Calculated properties

1. triclinic CuC2N2S2 (P-1, #2): LDA unit cell volume 109.2 Å³, number of formula units Z 1
2. rhombohedral Mg3ZnGe2O8 (R-3m, #166): SevenNet-l3i5 (machine-learned potential) unit cell volume (hexagonal axes) 440.9 Å³, number of atoms in the cell 42
3. orthorhombic AuTlSb (Pna21, #33): r2SCAN+rVV10 unit cell volume 628.6 Å³, number of formula units Z 8
4. cubic SnO2 (tin dioxide) (Fd-3m, #227): r²SCAN unit cell volume 683.6 Å³, number of atoms in the cell 24
5. tetragonal CaNiBN (P4/nmm, #129): MACE-MPA-0 (machine-learned potential) unit cell volume 94.37 Å³, number of formula units Z 2
6. SrP2O3N2 (Pmn21): PBE unit cell volume (16 atoms) 225.4 Å³
7. orthorhombic Sr3Ca3Au2Hg2 (Amm2, #38): PBEsol unit cell volume 606.4 Å³, number of atoms in the cell 20, volume per atom 30.32 Å³
8. Ti4RuAlC2 (P-6m2): r²SCAN unit cell volume 105.8 Å³, number of atoms in the cell 8
9. Bi2O3 (Fd-3m): r²SCAN unit cell volume (80 atoms) 1451 Å³
10. monoclinic In5AlN6 (Cm, #8): PBE conventional cell volume (24 atoms) 361.7 Å³
11. Hg4MgTe5 (Imm2): MACE-MPA-0+D3(BJ) (machine-learned potential) volume of the unit cell 698.4 Å³, number of formula units Z 2, volume per atom 34.92 Å³
12. Li2GeO3 (Cmc21): r2SCAN+rVV10 unit-cell volume (24 atoms) 250.3 Å³, volume per atom 10.43 Å³
13. Ta4RhAu3 (I4/mmm): HSE12 unit cell volume 266.5 Å³, number of formula units Z 2
14. tetragonal Pa2RuSb4 (P-4m2, #115): PBE unit-cell volume (Z = 1) 177.6 Å³, volume per atom 25.37 Å³
15. 1T-tantalum disulfide (P-3m1, #164): r2SCAN+D3(BJ) unit cell volume (3 atoms) 58.24 Å³, volume per atom 19.41 Å³
16. cubic Co2NiSi (F-43m, #216): r²SCAN unit cell volume (16 atoms) 172.3 Å³
17. trigonal SnTi2S2Se4 (P3m1, #156): rev-vdW-DF2 cell volume (Z = 1) 200.5 Å³
18. ZnSi2O2N2 (R-3m): r2SCAN+rVV10 unit-cell volume (hexagonal axes, 21 atoms) 211.3 Å³
19. tetragonal Ti4Al (I4/m, #87): r2SCAN+D3(BJ) cell volume V 164.5 Å³, number of atoms in the cell 10
20. rhombohedral CdInPS (R3m, #160): LDA cell volume V (hexagonal axes, Z = 3) 295.5 Å³, volume per atom 24.63 Å³
21. orthorhombic Hf4Zr2GaSb2 (Amm2, #38): PBEsol conventional cell volume 374.6 Å³, number of formula units Z 2, volume per atom 20.81 Å³
22. tetragonal Fe3Rh4Si (I4/mmm, #139): PET-OMat-S (machine-learned potential) unit cell volume 213.6 Å³, number of atoms in the cell 16, volume per atom 13.35 Å³
23. monoclinic HfZrS4 (P2/m, #10): HSE06+D3 conventional cell volume 278.3 Å³, number of formula units Z 2
24. cubic MnGe (manganese monogermanide) (P213, #198): PET-OMat-S (machine-learned potential) unit cell volume 109.2 Å³, number of formula units Z 4
25. AgOF (P21/c): r2SCAN+D4 conventional cell volume (12 atoms) 158.2 Å³
26. NiCuAl3 (P3m1): PBEsol cell volume V 69.70 Å³, number of atoms in the cell 5
27. cubic Tl3TaSe4 (thallium tantalum selenide) (I-43m, #217): MACE-MPA-0 (machine-learned potential) unit-cell volume 499.9 Å³, number of atoms in the cell 16, volume per atom 31.24 Å³
28. trigonal GeSiCSn (P3m1, #156): PBEsol unit cell volume 219.9 Å³, number of formula units Z 3, volume per atom 18.32 Å³
29. V6SnPb (Pm-3): HISS unit-cell volume (Z = 1) 118.8 Å³
30. LiAgSO4 (I-4): MACE-MPA-0 (machine-learned potential) unit cell volume (14 atoms) 207.6 Å³
31. tetragonal HfAu2 (I4/mmm, #139): r2SCAN+D3 cell volume (Z = 2) 108.5 Å³
32. wurtzite cadmium selenide (P63mc, #186): PBEsol volume of the conventional unit cell (4 atoms) 112.5 Å³